Simulation summary

r2SCAN+rVV10 predicts that rubidium tetrafluoroborate (RbBF4) (I4_1/amd) has a lowest optical vibration at Γ of -23 cm⁻¹ and a highest vibration at Γ, with the longitudinal shift of 1157 cm⁻¹.